{"formula": "δ-niobium nitride", "case": "Au at infinite dilution", "xc": "r²SCAN", "remark": "it replaces N", "dissolution enthalpy under solute-saturated conditions [eV]": 4.31, "misfit volume ΔV [Å³ per solute atom]": 17.4}
{"formula": "CaAg2In", "sg": "Fm-3m", "xc": "r²SCAN", "calculated E_gap [eV]": 0.0}
{"formula": "tetragonal Ga₃Sn₅", "sg": "P4/mmm", "xc": "r²SCAN", "resistivity–mean free path product along the worst axis [×10⁻¹⁶ Ω m²]": 7.18}
{"formula": "monoclinic lithium nickel borate (LiNiBO₃)", "sg": "C2/c", "xc": "r2SCAN+U", "total magnetic moment per atom [μB per atom]": 0.0}
{"formula": "monoclinic NH₄Sm(C₂O₄)(SO₄)·H₂O", "sg": "P2₁/c", "xc": "r2SCAN+rVV10", "average Bader volume of N [Å3]": 14.3, "average Bader volume of H [Å3]": 2.3, "average Bader volume of Sm [Å3]": 14.7, "average Bader volume of C [Å3]": 4.3, "average Bader volume of S [Å3]": 3.5, "average Bader volume of O [Å3]": 15.3}
{"formula": "orthorhombic Te₂SO₇", "sg": "Pmn2₁", "xc": "r2SCAN+rVV10", "zz component of the Te electric-field-gradient tensor in its principal axis system [×10²¹ V/m²]": -40.8, "EFG asymmetry parameter η at the Te site": 0.32, "zz component of the S electric-field-gradient tensor in its principal axis system [×10²¹ V/m²]": 4.48, "EFG asymmetry parameter η at the S site": 0.01, "S quadrupolar coupling constant C_Q (absolute value) [MHz]": 7.52, "highest pure quadrupole resonance frequency of sulfur [MHz]": 3.76}
{"formula": "rhombohedral Na₂SnGeCl₆", "sg": "R3", "case": "uniaxial strain ε = -0.5% along [11̄00]", "xc": "GGA-PBEsol", "energy difference ΔE with respect to the unstrained lattice [meV per atom]": 0.023, "tension-positive uniaxial stress [GPa]": -0.054}
{"formula": "Ca8RhSn2", "sg": "C2/m", "xc": "r²SCAN", "CIELAB lightness L*": 75, "a* coordinate in CIELAB color space": 0.00, "colour coordinate b*": -1, "C* (CIELAB color)": 1}